* RbKTe (space group F-43m): GGA-PBE cell volume V 598.1 Å³, number of atoms in the cell 12
* ZnPdBaAs$_2$ (space group I$\bar{4}$m2): GGA-PBEsol cell volume V 211.9 Å³, number of atoms in the cell 10, volume per atom 21.19 Å³
* LiF (space group Fm-3m): SevenNet-l3i5 (machine-learned potential) cell volume V 68.17 Å³, number of atoms in the cell 8, volume per atom 8.521 Å³
* PtCo$_2$CaO$_6$ (space group C2/m): r²SCAN cell volume V (20 atoms) 236.8 Å³
* MnBa$_2$TeO$_6$ (space group Fm$\bar{3}$m): vdW-DF2 (remark: not the ground state) cell volume V 598.6 Å³, number of formula units Z 4
* SnMg$_7$ (space group P$\bar{6}$m2): r²SCAN cell volume V (8 atoms) 180.3 Å³
* HfZr$_2$SiO$_8$ (space group I$\bar{4}$): GGA-PBE cell volume V 261.0 Å³, number of atoms in the cell 24
* PbPd$_5$ (space group R32): HSE cell volume V (hexagonal axes) 290.6 Å³, number of formula units Z 3
* CsKSi2 (space group R3): r²SCAN cell volume V (hexagonal axes, 192 atoms) 6849 Å³
* Sn$_3$CuAu$_4$ (space group Pmm2): r2SCAN+SOC cell volume V (Z = 1) 169.7 Å³
* Al$_2$NP (space group P$\bar{4}$m2): GGA-PBE cell volume V 119.9 Å³, number of formula units Z 2
* Mg4CdS5 (space group I-4m2): PET-OMAD-S+D3(BJ) (machine-learned potential) cell volume V 445.8 Å³, number of formula units Z 2
* Mg$_{2}$CuAuSn$_{2}$ (space group P$\bar{4}$m2): GGA-PBE cell volume V 130.0 Å³, number of formula units Z 1
* SrLa3Te2 (space group I4mm): GGA-PBE cell volume V (12 atoms) 398.3 Å³, volume per atom 33.19 Å³
* LiOsO4 (space group C2/m): r2SCAN+rVV10 cell volume V 248.2 Å³, number of atoms in the cell 24
* CdS$_2$ (space group Pbca): r2SCAN+rVV10 cell volume V 766.8 Å³, number of formula units Z 12, volume per atom 21.30 Å³
* ordered Ga$_{0.5}$Al$_{0.5}$As$_{0.5}$Sb$_{0.5}$ (space group R3m): r2SCAN+D3(BJ) cell volume V (hexagonal axes, 12 atoms) 305.5 Å³
* D022 Ni$_3$V: BLYP cell volume V (8 atoms) 93.78 Å³
* LaCoGe3 (space group I4mm): B3LYP cell volume V 193.5 Å³, number of atoms in the cell 10, volume per atom 19.35 Å³
* AgSb2Se4 (space group R-3m): rev-vdW-DF2 cell volume V (hexagonal axes) 520.9 Å³, number of formula units Z 3
* NiCo$_4$Si$_{10}$ (space group I4/mmm): PET-OMat-S (machine-learned potential) cell volume V (30 atoms) 385.5 Å³
* Ni$_4$PdCoPt$_2$Si$_4$ (space group Fmm2): r²SCAN cell volume V (Z = 4) 586.9 Å³, volume per atom 12.23 Å³
* La$_{10}$C$_4$I$_{15}$ (space group P$\bar{1}$): r2SCAN+rVV10 cell volume V 1032 Å³, number of atoms in the cell 29, volume per atom 35.58 Å³
* Al3PBi2 (space group P4/mmm): HISS cell volume V 128.0 Å³, number of atoms in the cell 6